Computed values

With r²SCAN, we obtain for NbRhP in Pnma, orthorhombic (remark: In frozen waves, with the same functional and other k-points, the mode nearest to the one at 76 cm⁻¹ lies at 87, so that frequency is doubtful) a Δa/a0 in percent at a ΔV/V0 of 1% of 0.43, a percentage b-axis strain at 1% volumetric strain of 0.29 and a percent expansion of the c axis for 1% volume expansion of 0.28.
With r²SCAN, we obtain for pseudowollastonite-type SrGeO3 a Δa/a0 in percent at a ΔV/V0 of 1% of 0.44, a percentage b-axis strain at 1% volumetric strain of 0.46 and a percent expansion of the c axis for 1% volume expansion of 0.14.
Calculations on GeP3 in R-3m, rhombohedral with r²SCAN+rVV10 yield a Δa/a0 in percent at a ΔV/V0 of 1% of 0.16 and a percent expansion of the c axis for 1% volume expansion of 0.68.
With r²SCAN, we obtain for LaNiSn2 in Cmcm a Δa/a0 in percent at a ΔV/V0 of 1% of 0.45, a percentage b-axis strain at 1% volumetric strain of 0.26 and a percent expansion of the c axis for 1% volume expansion of 0.30.